Simulation summary

At the r²SCAN+rVV10 level, TiSnS₃Se (Pm, No. 6) shows a volume of the conventional unit cell of 133.2 Å³ and a number of atoms in the cell of 6.

At the DFT-HSE06 level, Ba₂Sr₂CaTi₅O₁₅ (Amm2, No. 38) shows a volume of the conventional unit cell of 609.5 Å³, a number of atoms in the cell of 50 and a volume per atom of 12.19 Å³.